At the HSEsol level, trigonal Ba3La6CoCu2 (P-31m) (P-31m order with 33% unlike pairs) (remark: doubtful: it includes the strain energy of another functional's geometry) shows an energy relative to the P-31m order with 67% unlike pairs of 9.221 meV/atom.